{"formula": "orthorhombic Ga3 Nb2", "sg": "No. 43", "xc": "DFT (r2SCAN)", "density [g cm⁻³]": 8.22, "ΔE vs. competing phases [meV atom⁻¹]": 40, "E_coh [eV/atom]": 4.63, "density of states at the Fermi level [per eV per atom]": 0.46}
{"formula": "amorphous Hf53Sr30Sc17 oxide", "xc": "r2SCAN+rVV10", "remark": "a learned potential made the glass", "density [g cm⁻³]": 7.02}